Calculated properties

PdFe4Pt2 (Cm) by PBEsol -> cell volume V 183.2 Å³, number of atoms in the cell 14
tetragonal Zn$_{2}$GeS$_{4}$ (No. 82) by r2SCAN -> cell volume V (Z = 2) 289.2 Å³, volume per atom 20.66 Å³
CePd2Al3In5 (Cm) by PBEsol -> cell volume (Z = 2) 452.7 Å³, volume per atom 20.58 Å³
Ta$_{2}$AlC MAX phase by r²SCAN0 -> unit cell volume (Z = 2) 113.0 Å³
trigonal AgPbInCl$_{6}$ (No. 163) by r²SCAN+rVV10 -> unit cell volume (18 atoms) 481.9 Å³
TlSeS (P21/c) by PBEsol -> cell volume (Z = 4) 341.2 Å³
bcc Ta by PBE -> volume of the conventional unit cell (2 atoms) 36.58 Å³, volume per atom 18.29 Å³
tetragonal TaN (No. 109) by MACE-MPA-0 (machine-learned potential) -> conventional cell volume (Z = 4) 87.03 Å³
tetragonal Ni$_{4}$PtAl$_{5}$ (No. 123) by PBEsol -> volume of the conventional unit cell (Z = 1) 122.5 Å³
Tl2CoMnCl6 (P-1) by r²SCAN+U -> volume of the unit cell (10 atoms) 243.6 Å³, volume per atom 24.36 Å³
VIrGe (F-43m) by r2SCAN -> unit-cell volume (Z = 4) 194.9 Å³
monoclinic Ge$_{2}$BrCl$_{3}$ (No. 7) by optB86b-vdW -> cell volume V 333.1 Å³, number of formula units Z 2, volume per atom 27.76 Å³
hexagonal Ni2In (P63/mmc) by PBE -> unit-cell volume (6 atoms) 84.90 Å³, volume per atom 14.15 Å³
tetragonal BaHfN$_{2}$ (No. 129) by PBEsol -> unit-cell volume (8 atoms) 140.0 Å³, volume per atom 17.51 Å³
trigonal LaMg$_{2}$Ge$_{2}$ (No. 164) by MACE-MPA-0 (machine-learned potential) -> unit cell volume (5 atoms) 127.2 Å³
hexagonal BaSrZr$_{2}$O$_{6}$ (No. 187) by SevenNet-0 (machine-learned potential) -> unit cell volume 170.7 Å³, number of atoms in the cell 10, volume per atom 17.07 Å³